DFT results

Sc3AlN4 (R-3m) by PET-OMAD-S (machine-learned potential) => average volume per atom 10 Å3/atom
K2Ag(SeO4)2 (C2/m) by r²SCAN => density 4.16 g/cc, formation energy ΔEcp relative to the most competing phases -1 meV/atom, cohesive energy Ec 3.57 eV per atom
Ta5OsB4 (P4/m), no spin by PBE => density 15.30 g/cc, cohesive energy Ec 8.05 eV per atom, DOS at the Fermi level 0.39 per eV per atom
monoclinic germanium phosphide by r2SCAN+D4 => formation energy per atom 0.0 eV per atom; vs measured: formation enthalpy -21 kJ/mol (298.15 K)
bismuth thiophosphate (P-1) by r2SCAN+D4 => magnetization M 0.0 μ_B/atom
Ca2FeO3Br (I4mm) by r2SCAN+rVV10 => density 3.91 g/cc, cohesive energy Ec 5.24 eV per atom
cesium tin trichloride (R3m) by G₀W₀@r2SCAN, before the exciton => computed G₀W₀ quasiparticle gap (excitonic effects neglected) 2.47 eV
Cu2Zn2Ge (P-3m1) by r²SCAN => magnetization M 0.0 μ_B/atom